Simulation summary

We ran r2SCAN meta-GGA on Ca₅TaN₅ (space group Pbcm, no. 57) (600 K) and found that its Λ_median of heat-carrying phonons is 14 nm, its median group velocity vg of the heat carriers is 3.1 km/s and its median lifetime of heat-carrying phonons is 3.9 ps.
We ran r2SCAN meta-GGA on vanadium/zinc selenide (001) and found that its γ_int is 0.515 J/m2.
When Au₇Mn₂ (space group P3̄1m, no. 162) is calculated with SevenNet-l3i5 (machine-learned potential) (remark: not the ground state), the bulk modulus is 103 GPa.
We ran r2SCAN+U on Fe₂InSnO₆ (space group P1, no. 1) (600 K) and found that its cubic-to-harmonic force ratio in percent at classical thermal displacements is 23, its percentage contribution of four-phonon processes to the scattering of heat-carrying phonons is 8 and its 100 × κC/(κP + κC) is 15.
When AlMo₇ (space group P4/mmm, no. 123) is calculated with HSE06 hybrid DFT, the lowest q = 0 optical phonon frequency ν_opt (minus sign if imaginary) is 145.8 1/cm.
We ran r2SCAN+rVV10 on Y3In3HfSe8 (space group R-3m) and found that its EFG tensor eigenvalue Vzz for Hf is -2.50 ×10²¹ V/m², its EFG asymmetry parameter η at the Hf site is 0.00, its abs(CQ) for Hf is 204 MHz and its highest pure quadrupole resonance frequency of hafnium is 43.6 MHz.
When Sc₂Pd₂BiSb (space group Pm, no. 6) is calculated with r2SCAN meta-GGA, the convex hull distance ΔE_hull is 1 meV/atom, the cohesive energy is 4.54 eV/atom, the density ρ is 8.01 g/cc and the SOC-corrected formation energy is -1.000 eV/atom.
When SnGeSe₃ (space group P3̄1m, no. 162) is calculated with HSE06 hybrid DFT (remark: doubtful: it includes the strain energy of another functional's geometry), the E_f is -0.29 eV/atom.